compound, space group, theory, remark, result, experiment
PtNaRbS2, Cmc2_1, r²SCAN, -, energy above the convex hull 32 meV per atom; crystal binding energy relative to isolated atoms 3.72 eV/atom; density 5.10 g cm⁻³; formation enthalpy with spin-orbit coupling -1.022 eV/atom, -
VAgF6, R-3, r²SCAN, -, energy above the convex hull 0.0 meV per atom; crystal binding energy relative to isolated atoms 4.16 eV/atom; density 4.08 g cm⁻³, -
SrLa2Cu2O6, I4/mmm, r²SCAN, -, energy above the convex hull 8 meV per atom; crystal binding energy relative to isolated atoms 5.66 eV/atom; density 6.65 g cm⁻³, -
Li2ZrSe2S, Immm, r²SCAN, -, energy above the convex hull 27 meV per atom; crystal binding energy relative to isolated atoms 4.39 eV/atom; density 4.14 g cm⁻³, -
GdTl3S3, P2_1/m, r²SCAN+rVV10, -, energy above the convex hull 0.0 meV per atom; crystal binding energy relative to isolated atoms 4.09 eV/atom; density 7.14 g cm⁻³; formation enthalpy with spin-orbit coupling -1.098 eV/atom, -
Cs4B9S9, P-1, r²SCAN, -, energy above the convex hull 0.0 meV per atom; crystal binding energy relative to isolated atoms 4.77 eV/atom; density 2.80 g cm⁻³, -
RbKB2H8, R-3m, r²SCAN, -, energy above the convex hull 1 meV per atom; crystal binding energy relative to isolated atoms 3.18 eV/atom; density 1.66 g cm⁻³, -
C12H12BrNO5, P21, r²SCAN+rVV10, -, energy above the convex hull 368 meV per atom; crystal binding energy relative to isolated atoms 4.78 eV/atom; density 1.77 g cm⁻³, -
USc3K3Te8, R-3m, r²SCAN+rVV10, -, energy above the convex hull 22 meV per atom; crystal binding energy relative to isolated atoms 4.14 eV/atom; density 4.88 g cm⁻³; formation enthalpy with spin-orbit coupling -1.370 eV/atom, -
lead tetrafluoroberyllate (PbBeF4), Pnma, r²SCAN+rVV10, -, energy above the convex hull 58 meV per atom; crystal binding energy relative to isolated atoms 4.79 eV/atom; density 5.95 g cm⁻³; formation enthalpy with spin-orbit coupling -2.974 eV/atom, -
TlGeVI6, P312, r²SCAN+U+rVV10, -, energy above the convex hull 74 meV per atom; density 5.25 g cm⁻³; formation enthalpy with spin-orbit coupling -0.457 eV/atom, -
ZnAgAsS3, Cc, r²SCAN, -, energy above the convex hull 35 meV per atom; crystal binding energy relative to isolated atoms 3.09 eV/atom; density 4.54 g cm⁻³, -
C3H14N2O11S2U, P-1, r²SCAN+rVV10, -, energy above the convex hull 71 meV per atom; crystal binding energy relative to isolated atoms 4.41 eV/atom; density 3.12 g cm⁻³; formation enthalpy with spin-orbit coupling -1.115 eV/atom, -
CuYOTe, P4/nmm, r²SCAN, -, energy above the convex hull 43 meV per atom; crystal binding energy relative to isolated atoms 5.30 eV/atom; density 6.60 g cm⁻³; formation enthalpy with spin-orbit coupling -2.014 eV/atom, -
SrMn3C4O12, R32, r²SCAN+U, -, energy above the convex hull 20 meV per atom; density 3.59 g cm⁻³, -
CsKSnO3, Cmcm, r²SCAN, -, energy above the convex hull 7 meV per atom; crystal binding energy relative to isolated atoms 3.99 eV/atom; density 4.73 g cm⁻³; formation enthalpy with spin-orbit coupling -1.771 eV/atom, -
V2NaAsO8, C2/m, r²SCAN, -, energy above the convex hull 15 meV per atom; crystal binding energy relative to isolated atoms 5.12 eV/atom; density 3.52 g cm⁻³, -
Hg4AgF10, C2/m, r²SCAN, -, energy above the convex hull 17 meV per atom; crystal binding energy relative to isolated atoms 2.44 eV/atom; density 8.65 g cm⁻³; formation enthalpy with spin-orbit coupling -1.524 eV/atom, -
Na2MnN2, Ibam, r²SCAN, -, energy above the convex hull 0.0 meV per atom; crystal binding energy relative to isolated atoms 3.37 eV/atom; density 3.30 g cm⁻³, -
zinc(II) oxide (ZnO), I4cm, r²SCAN, -, energy above the convex hull 94 meV per atom; crystal binding energy relative to isolated atoms 3.70 eV/atom; density 5.11 g cm⁻³, "ZnO (P63mc): cohesive energy 173.8 kcal/mol; ZnO (hexagonal (6mm), P63mc): density 5.68 g/cm³ (single crystal)"
Pb3Cd3B4O12, P6_3/m, r²SCAN, -, energy above the convex hull 0.0 meV per atom; crystal binding energy relative to isolated atoms 5.14 eV/atom; density 6.50 g cm⁻³; formation enthalpy with spin-orbit coupling -1.889 eV/atom, -
Li3GdB2O6, P2_1/c, r²SCAN, -, energy above the convex hull 0.0 meV per atom; crystal binding energy relative to isolated atoms 5.98 eV/atom; density 3.92 g cm⁻³, -
Sn5Pt5Nb4, I-4, r²SCAN, -, energy above the convex hull 0.0 meV per atom; crystal binding energy relative to isolated atoms 5.64 eV/atom; density 10.68 g cm⁻³; formation enthalpy with spin-orbit coupling -0.606 eV/atom, -
RbNa2Tl3I6, C2/m, r²SCAN+rVV10, -, energy above the convex hull 30 meV per atom; crystal binding energy relative to isolated atoms 2.68 eV/atom; density 5.19 g cm⁻³; formation enthalpy with spin-orbit coupling -1.058 eV/atom, -
ErDy2Rb3S6, C2/m, r²SCAN+rVV10, 4f levels left out, energy above the convex hull 0.0 meV per atom; density 4.88 g cm⁻³, -
BaGa2O4, C2, r²SCAN, -, energy above the convex hull 129 meV per atom; crystal binding energy relative to isolated atoms 5.05 eV/atom; density 4.65 g cm⁻³, -
BiBa3Na3As2, P-62m, r²SCAN+rVV10, -, energy above the convex hull 4 meV per atom; crystal binding energy relative to isolated atoms 3.12 eV/atom; density 4.89 g cm⁻³; formation enthalpy with spin-orbit coupling -1.036 eV/atom, -
Ba6Po5Se, C2/m, r²SCAN+rVV10, -, energy above the convex hull 16 meV per atom; crystal binding energy relative to isolated atoms 4.29 eV/atom; density 6.13 g cm⁻³; formation enthalpy with spin-orbit coupling -1.855 eV/atom, -
MnGdRbSe3, Cmcm, r²SCAN+rVV10, -, energy above the convex hull 0.0 meV per atom; crystal binding energy relative to isolated atoms 4.43 eV/atom; density 5.10 g cm⁻³, -
CdGdRbS3, Cmcm, r²SCAN+rVV10, -, energy above the convex hull 40 meV per atom; crystal binding energy relative to isolated atoms 4.26 eV/atom; density 4.62 g cm⁻³, -
MgLi2Si, P-43m, r²SCAN, -, energy above the convex hull 7 meV per atom; crystal binding energy relative to isolated atoms 2.66 eV/atom; density 1.72 g cm⁻³, -
NH4N5, Pcca, r²SCAN+rVV10, -, energy above the convex hull 213 meV per atom; crystal binding energy relative to isolated atoms 3.81 eV/atom; density 1.63 g cm⁻³, NH4N5 (solid): density 1.52 g/cm³ (single crystal)